Calculated properties

| Formula | Symmetry | Method | Result |
|---|---|---|---|
| FePt₃ | P6₃/mmc | r²SCAN | Vzz at the Fe nucleus -1.34 ×10²¹ V/m²; asymmetry parameter of the electric field gradient at Fe 0.00 |
| BaCuGaGe2 | I-4m2 | r²SCAN | Vzz at the Ge nucleus -9.79 ×10²¹ V/m²; asymmetry parameter of the electric field gradient at Ge 0.49; modulus of the germanium nuclear quadrupole coupling e²Qq/h 46.4 MHz; position of the highest-frequency peak in the germanium NQR spectrum 7.58 MHz |
| Ca₂LuRuO₆ | P2₁/c | r²SCAN | Vzz at the Ca nucleus -2.45 ×10²¹ V/m²; asymmetry parameter of the electric field gradient at Ca 0.40; modulus of the calcium nuclear quadrupole coupling e²Qq/h 2.42 MHz; position of the highest-frequency peak in the calcium NQR spectrum 0.510 MHz; Vzz at the Lu nucleus -3.99 ×10²¹ V/m²; asymmetry parameter of the electric field gradient at Lu 0.96 |
| C₂₄H₁₄O | P2₁ | r2SCAN+rVV10 | Vzz at the O nucleus 15.2 ×10²¹ V/m²; asymmetry parameter of the electric field gradient at O 0.61; modulus of the oxygen nuclear quadrupole coupling e²Qq/h 9.43 MHz; position of the highest-frequency peak in the oxygen NQR spectrum 2.66 MHz |
| CaCo₂GeC | Cmcm | r²SCAN | Vzz at the C nucleus -3.31 ×10²¹ V/m²; asymmetry parameter of the electric field gradient at C 0.32 |
| Sr₂Ca₂Pd₁₅ | R3̄m | r²SCAN | Vzz at the Sr nucleus 6.97 ×10²¹ V/m²; asymmetry parameter of the electric field gradient at Sr 0.00; modulus of the strontium nuclear quadrupole coupling e²Qq/h 51.4 MHz; position of the highest-frequency peak in the strontium NQR spectrum 8.57 MHz; Vzz at the Ca nucleus 6.00 ×10²¹ V/m²; asymmetry parameter of the electric field gradient at Ca 0.00 |
| C₁₀H₂₄CoN₂O₁₆S₂ | P1̄ | r2SCAN+U+rVV10 | Vzz at the N nucleus 2.97 ×10²¹ V/m²; asymmetry parameter of the electric field gradient at N 0.60; modulus of the nitrogen nuclear quadrupole coupling e²Qq/h 1.47 MHz; position of the highest-frequency peak in the nitrogen NQR spectrum 1.32 MHz; Vzz at the Co nucleus 8.60 ×10²¹ V/m²; asymmetry parameter of the electric field gradient at Co 1 |
| ScFeNiGe₂ | I4̄m2 | r²SCAN | Vzz at the Ni nucleus 0.90 ×10²¹ V/m²; asymmetry parameter of the electric field gradient at Ni 0.32; modulus of the nickel nuclear quadrupole coupling e²Qq/h 3.53 MHz; position of the highest-frequency peak in the nickel NQR spectrum 1.79 MHz; Vzz at the Ge nucleus 4.33 ×10²¹ V/m²; asymmetry parameter of the electric field gradient at Ge 0.90 |
| C₇H₅F₂NO₂ | P2₁2₁2₁ | r2SCAN+rVV10 | Vzz at the N nucleus -10.7 ×10²¹ V/m²; asymmetry parameter of the electric field gradient at N 0.98; modulus of the nitrogen nuclear quadrupole coupling e²Qq/h 5.29 MHz; position of the highest-frequency peak in the nitrogen NQR spectrum 5.26 MHz |
| BaAu₂GeSe₃S | P1 | r2SCAN+rVV10 | Vzz at the Ba nucleus -6.55 ×10²¹ V/m²; asymmetry parameter of the electric field gradient at Ba 0.72; modulus of the barium nuclear quadrupole coupling e²Qq/h 37.4 MHz; position of the highest-frequency peak in the barium NQR spectrum 20.3 MHz; Vzz at the Ge nucleus -0.95 ×10²¹ V/m² |
| Hf₃CoGe₃ | C2/m | r²SCAN | Vzz at the Co nucleus -4.60 ×10²¹ V/m²; asymmetry parameter of the electric field gradient at Co 0.19; modulus of the cobalt nuclear quadrupole coupling e²Qq/h 46.7 MHz; position of the highest-frequency peak in the cobalt NQR spectrum 9.97 MHz |
| K₃SnBr₆ | R3̄ | r2SCAN+rVV10 | Vzz at the K nucleus 1.68 ×10²¹ V/m²; asymmetry parameter of the electric field gradient at K 0.87; modulus of the potassium nuclear quadrupole coupling e²Qq/h 2.45 MHz; position of the highest-frequency peak in the potassium NQR spectrum 1.37 MHz |
| Ce2PbH2 | I4/mmm | r²SCAN | Vzz at the Pb nucleus 16.0 ×10²¹ V/m²; asymmetry parameter of the electric field gradient at Pb 0.00; Vzz at the H nucleus -0.16 ×10²¹ V/m²; asymmetry parameter of the electric field gradient at H 0.00; modulus of the hydrogen nuclear quadrupole coupling e²Qq/h 0.011 MHz; position of the highest-frequency peak in the hydrogen NQR spectrum 0.008 MHz |
| In₃Ga₂Bi₄ | C2/m | r2SCAN+rVV10 | Vzz at the Ga nucleus -1.09 ×10²¹ V/m²; asymmetry parameter of the electric field gradient at Ga 0.30; modulus of the gallium nuclear quadrupole coupling e²Qq/h 4.51 MHz; position of the highest-frequency peak in the gallium NQR spectrum 2.29 MHz |
| Sc4Cu2GaAl | R-3m | r²SCAN | Vzz at the Cu nucleus 0.54 ×10²¹ V/m²; asymmetry parameter of the electric field gradient at Cu 0.00; modulus of the copper nuclear quadrupole coupling e²Qq/h 2.89 MHz; position of the highest-frequency peak in the copper NQR spectrum 1.45 MHz; Vzz at the Ga nucleus 0.82 ×10²¹ V/m²; asymmetry parameter of the electric field gradient at Ga 0.00 |
| KTlWSe₄ | P2₁/m | r2SCAN+rVV10 | Vzz at the W nucleus 5.01 ×10²¹ V/m²; asymmetry parameter of the electric field gradient at W 0.45 |
| Ba₄Zn₅Al | I4mm | r²SCAN | Vzz at the Ba nucleus -3.15 ×10²¹ V/m²; asymmetry parameter of the electric field gradient at Ba 0.03; modulus of the barium nuclear quadrupole coupling e²Qq/h 18.0 MHz; position of the highest-frequency peak in the barium NQR spectrum 8.99 MHz; Vzz at the Al nucleus -0.92 ×10²¹ V/m²; asymmetry parameter of the electric field gradient at Al 0.00 |
| Rb2CeCl4F2 | C2/m | r2SCAN+rVV10 | Vzz at the Cl nucleus 3.71 ×10²¹ V/m²; asymmetry parameter of the electric field gradient at Cl 0.83; modulus of the chlorine nuclear quadrupole coupling e²Qq/h 7.34 MHz; position of the highest-frequency peak in the chlorine NQR spectrum 4.07 MHz; Vzz at the F nucleus 2.62 ×10²¹ V/m²; asymmetry parameter of the electric field gradient at F 0.41 |
| CaInF₃ | R3m | r²SCAN | Vzz at the Ca nucleus 1.66 ×10²¹ V/m²; asymmetry parameter of the electric field gradient at Ca 0.00; modulus of the calcium nuclear quadrupole coupling e²Qq/h 1.64 MHz; position of the highest-frequency peak in the calcium NQR spectrum 0.351 MHz; Vzz at the In nucleus -13.6 ×10²¹ V/m²; asymmetry parameter of the electric field gradient at In 0.00 |
| CaGaNpCl₆ | P3̄1c | r2SCAN+U | Vzz at the Ca nucleus 0.71 ×10²¹ V/m²; asymmetry parameter of the electric field gradient at Ca 0.00; modulus of the calcium nuclear quadrupole coupling e²Qq/h 0.702 MHz; position of the highest-frequency peak in the calcium NQR spectrum 0.150 MHz; Vzz at the Ga nucleus 0.26 ×10²¹ V/m²; asymmetry parameter of the electric field gradient at Ga 0.00 |
| RbTlCeF₆ | P4₂nm | r²SCAN | Vzz at the Rb nucleus 3.39 ×10²¹ V/m²; asymmetry parameter of the electric field gradient at Rb 0.55; modulus of the rubidium nuclear quadrupole coupling e²Qq/h 10.9 MHz; position of the highest-frequency peak in the rubidium NQR spectrum 5.73 MHz; Vzz at the Tl nucleus 4.94 ×10²¹ V/m²; asymmetry parameter of the electric field gradient at Tl 0.77 |
| Tl₂ZnGeCl₆ | R3̄ | r2SCAN+rVV10 | Vzz at the Tl nucleus 3.45 ×10²¹ V/m²; asymmetry parameter of the electric field gradient at Tl 0.00; Vzz at the Zn nucleus 0.19 ×10²¹ V/m²; asymmetry parameter of the electric field gradient at Zn 0.00; modulus of the zinc nuclear quadrupole coupling e²Qq/h 0.561 MHz; position of the highest-frequency peak in the zinc NQR spectrum 0.168 MHz |
| BaAu₄In₂ | I4/mcm | r²SCAN | Vzz at the Ba nucleus 21.3 ×10²¹ V/m²; asymmetry parameter of the electric field gradient at Ba 0.00; modulus of the barium nuclear quadrupole coupling e²Qq/h 122 MHz; position of the highest-frequency peak in the barium NQR spectrum 60.9 MHz; Vzz at the In nucleus -10.9 ×10²¹ V/m²; asymmetry parameter of the electric field gradient at In 0.13 |
| U3Pd20Si6 | Fm-3m | r²SCAN | Vzz at the Si nucleus 1.34 ×10²¹ V/m²; asymmetry parameter of the electric field gradient at Si 0.07 |